First-principles data

When PbTe2 (No. 205) is calculated with DFT (r2SCAN), the bandgap (r2SCAN, SOC not included) is 0.38 eV.

We ran DFT (r2SCAN) on Cl6In2Th (No. 14) and found that its bandgap (r2SCAN, SOC not included) is 3.56 eV.